Computed values

NH4MnF3 (P-4m2)
functional: r²SCAN+rVV10
magnetic moment: 0.0 μB/atom

Co3Fe4Mn13B19 (P1)
functional: r²SCAN
magnetic moment: 1.0 μB/atom

BiCsF4 (P21)
functional: HSE06+D3
magnetic moment: 0.0 μB/atom

Cd2PbF6 (Immm)
functional: PBE0
magnetic moment: 0.0 μB/atom

Sc2Te3 (Fddd)
functional: r²SCAN
magnetic moment: 0.0 μB/atom

MgCuGa (Imma)
functional: r²SCAN
magnetic moment: 0.0 μB/atom

GaInCu2Se4 (I-4)
functional: HSEsol
magnetic moment: 0.0 μB/atom

MgCs2I4 (Ama2)
functional: r²SCAN+rVV10
magnetic moment: 0.0 μB/atom